First-principles data

tetragonal LiCd2InTe4 [I-42m, #121]
functional: PET-MAD-S 1.6+D3(BJ) (machine-learned potential)
cell volume per atom: 33 Å³/atom